Simulation summary

beta-HgS in F-43m, point defect Cr_Hg, in the growth that favours it most by r2SCAN+rVV10 with HSE06 band edges (remark: further charges may be stable) → defect formation energy of the +4 charge state for EF at the valence band edge 1.11 eV, defect formation energy of the +3 charge state for EF at the valence band edge 0.69 eV, defect formation energy of the +2 charge state for EF at the valence band edge 0.44 eV, defect formation energy of the +1 charge state for EF at the valence band edge 0.69 eV
HfAu2Ga in P4/mmm by r2SCAN-L → volume per atom 18.4 Å3/atom
B1 LiCl by r²SCAN → shear elastic modulus 24 GPa, elastic modulus (E) 58 GPa; vs experiment: shear modulus 19.3 GPa, Young's modulus 47.97 GPa (NaCl structure, polycrystal, 298 K, Voigt-Reuss-Hill average of single-crystal constants, from single-crystal elastic constants)
LaBiSe in P4/nmm by r2SCAN+rVV10 → volume-normalised absorption cross-section of a small spherical particle in water over 400–700 nm 23 μm²/μm³, volume-normalised absorption cross-section of a small spherical particle in water over 700–1350 nm 5.7 μm²/μm³
monoclinic Ga2O3, nearest-neighbor Li_Ga–F_O pair by HSE06 (remark: shallow levels aren't counted) → highest stable charge state 2 e, most negative thermodynamically stable charge state -1 e
Zr2ZnSi in Amm2 by r²SCAN → electronic density of states at the Fermi level N(EF) 0.56 per eV per atom
Cs2Gd6N2Te7 in C2/m by r2SCAN+rVV10 and PBEsol → position of the strongest infrared absorption band 528 cm^-1, intensity of the strongest IR band 2444 km/mol, total infrared intensity 9022 km/mol, frequency of the highest polar LO mode 556 cm^-1
Ca4(CN2)N2 in Pnma, point defect Na_Ca, site 4c at 0.38 0.25 0.88, in the growth that favours it most by r2SCAN with HSE06 band edges (remark: further charges may be stable) → defect formation energy at mid-gap 0.87 eV